First-principles data

Crystal & Symmetry & Theory & Remark & Result \\
\hline
UTl$_{5}$S$_{5}$ & C2/m & r²SCAN+rVV10 & - & mean Bader atomic volume of thallium 31.6 Å3; mean Bader atomic volume of uranium 18.9 Å3; mean Bader atomic volume of sulfur 27.6 Å3 \\
La(001) deposited on rhombohedral oxyfluoride-type YOF(0001) & - & r²SCAN+rVV10 & this method failed a lab check: a work of adhesion's change between two substrates & work of separation W$_{sep}$ 0.640 J/m²; work of adhesion W$_{ad}$ (at most 2γ_metal) 0.639 J/m²; θ$_c$ 104 deg \\